PBEsol gives hexagonal Nb1 Rb1 S2 (space group P-6m2, hexagonal) a volume of 20.4 Å³/atom. r2SCAN predicts that tetragonal Pr5 Si3 (space group I4/mcm, tetragonal) has a shear modulus of 32.1 GPa, a Young's modulus of 81.4 GPa, a Poisson ratio of 0.27, a density of 5.98 g/cm³, a hydrostatic bulk modulus of 56.7 GPa and a universal anisotropy index of 0.28. r²SCAN+rVV10 with HSE06 band edges gives a hexagonal C(0001) contact on hexagonal Si3N4(10-10) (remark: this method failed a lab check: a barrier's change between two metals on one substrate) an electron barrier of 3.49 eV and a hole barrier of 2.31 eV. Experimentally, the interface of C with Si3N4 has a valence band offset of 2.7 eV (C's edge is the higher, film, C is epitaxial graphene on 6H-SiC, XPS). mBEEF gives tetragonal Fe3 Ni1 Pd4 (space group I4/mmm, tetragonal) a calculated band gap of 0.00 eV. r²SCAN with HSE06 band edges predicts that Ag-site Cd in monoclinic Ag4 K2 S3 (space group C2/m, monoclinic) (Wyckoff position 4i (0.09, 0, 0.01), at the chemical potential limit that most favours the defect) has a formation energy with Fermi level in mid gap of 0.57 eV. HSE06 predicts that cubic Au1 Mo1 Zr2 (space group Fm-3m, cubic) has a bulk modulus of 158 GPa. the study of doping limits (r²SCAN+rVV10, against HSE06's band edges) predicts that rhombohedral I2 Mg3 Se2 (space group R-3m, rhombohedral) has a p-type doping limit above the valence-band top of 0.48 eV, a n-type doping limit below the conduction-band bottom of 0.10 eV and a higher doping limit of 0.48 eV. r2SCAN predicts that orthorhombic Ca1 Fe5 P3 (space group Cmcm, orthorhombic) has a mean Bader basin volume (Ca) of 13.2 Å³, a mean Bader basin volume (Fe) of 11.4 Å³ and a mean Bader basin volume (P) of 18.4 Å³. r²SCAN+rVV10 predicts that tetragonal P2 S6 Th1 (space group P4_2/m, tetragonal) has a magnetic moment of 0.00 μB/atom. HSE06 gives a (100)-oriented cubic ordered Mg0.25Hg0.75Te surface (space group P-43m, cubic) (a half-occupied layer of Hg termination above 2 Te, from the bulk band edges) a surface electron affinity of 4.64 eV. r²SCAN with spin–orbit coupling predicts that p-type carriers in hexagonal Ca2 I1 N1 (space group P6_3/mmc, hexagonal) has a highest power factor over relaxation time (600 K) of 19 ×10¹⁰ W/(m K² s) and a highest power factor over relaxation time (900 K) of 25 ×10¹⁰ W/(m K² s). r2SCAN predicts that tetragonal Cu2 Pd1 Se4 Sn1 (space group I-42m, tetragonal) has a mean Bader basin volume (Cu) of 14.9 Å³, a mean Bader basin volume (Pd) of 21.9 Å³, a mean Bader basin volume (Sn) of 22.6 Å³ and a mean Bader basin volume (Se) of 27.5 Å³. r2SCAN gives a disordered solid solution of Sc0.7In1.3Si2O7 (space group C2/m, monoclinic) a formation energy of -2.83 eV/atom. r²SCAN+U predicts that tetragonal Fe1 Hf1 O6 Sb1 (space group P4_2nm, tetragonal) (T/K = 300) has a lattice thermal conductivity of 12 W/(m K), an isotopically pure lattice thermal conductivity of 12 W/(m K), a lattice thermal conductivity in 100 nm grains of 6.6 W/(m K), a lattice thermal diffusivity of 4.3 mm²/s, an isochoric heat capacity of 2.68 MJ/(m³ K) and a heat capacity weighted anharmonic linewidth percent of frequency of 1.5. r2SCAN predicts that AgCu2PS4 (space group Pmn21) has a hole mass (along a) of 0.62 m_e, a hole mass (along b) of 0.74 m_e and a hole mass (along c) of 1.5 m_e. r²SCAN with spin–orbit coupling gives rhombohedral Mg2 Ni9 Sr1 (space group R-3m, rhombohedral) a magnetic anisotropy constant of 0.28 MJ/m³, a magnetic anisotropy energy of 0.031 meV per magnetic atom, a magnetic anisotropy field of 2.5 T, a magnetic hardness parameter of 2.15, a bound on the energy product of 15 kJ/m³ and a spin magnetisation of 0.27 T. PBEsol gives monoclinic Al1 As1 Ga1 N1 (space group Cc, monoclinic) an electron effective mass of 0.11 m_e. LDA predicts that a 2D sheet of monoclinic Mo3 S3 Se1 Te2 (space group Cm, monoclinic) (layer count 2) has a hole mass (harmonic mean over directions) of 2.685 m_e. r²SCAN+rVV10 with HSE06 band edges gives Se-site F in 2H-WSe2 a unpaired electrons (charge +1) of 0.00, a unpaired electrons (charge 0) of 1 and a unpaired electrons (charge -1) of 0.00. r²SCAN+D4 predicts that beta-Si3N4 (space group P63/m) has a calculated band gap of 5.01 eV. Measurements on Si3N4 (amorphous) find a band gap of 4.8 eV (photoelectron spectroscopy). HSE06 gives orthorhombic Ag1 Br6 Li1 U1 (space group Pnn2, orthorhombic) a sizes of the largest moments within atomic spheres (U) of 1.94 μB. r²SCAN with spin–orbit coupling predicts that NiRh8 (space group I4/mmm) has an orbital moments (spins along c, Ni) of 0.042 μB. r²SCAN with HSE06 band edges gives Mg-site Al in orthorhombic F2 Mg2 O3 Se1 (space group Pnma, orthorhombic) an emission width at 300 K (hole capture at charge 0) of 0.89 eV. r²SCAN+rVV10 gives La2Te3 (space group I-42d) a formation energy of -1.87 eV/atom. Experiment gives La2Te3 (I-43d) a formation enthalpy of -187.5 kcal/mol (298 K). r2SCAN predicts that monoclinic Mg1 N6 Zr5 (space group C2/m, monoclinic) has a nearest neighbours (Mg–N) of 2.23 Å and a nearest neighbours (Zr–N) of 2.26 Å. r2SCAN predicts that CoMnAlO4 (space group P4122) has a mean spins with what they induce (Co) of 2.95 μB and a mean spins with what they induce (Mn) of 3.95 μB. r2SCAN gives monoclinic Al1 In2 P1 Sb2 (space group Cm, monoclinic) (pressurized to 2 GPa) (remark: without LO-TO splitting) a highest zone-center phonon of 425 cm-1. r2SCAN predicts that HfZr2IrAg2Al3 (space group Amm2) has an interband ε2 (3 eV) of 11 and an interband ε2 (5 eV) of 9.8. r2SCAN gives tetragonal Pd4 Si4 Sr1 (space group I4/m, tetragonal) a calculated band gap of 0.00 eV. r2SCAN gives monoclinic Ba2 Pd6 Si1 Sn1 (space group C2/m, monoclinic) an interband ε2 (3 eV) of 9.0 and an interband ε2 (5 eV) of 4.4. HSE06+BSE gives rhombohedral C1 O1 S1 (space group R3m, rhombohedral) (+1% (10-10) biaxial strain) a binding energy of the lowest direct exciton of 4.235 eV and an energy of the lowest bright exciton of 4.874 eV. r2SCAN gives a (110)-oriented tetragonal Hf1 N2 Sc1 surface (space group P4/mmm, tetragonal) (11.2 Å thick film) a work function of 1.89 eV.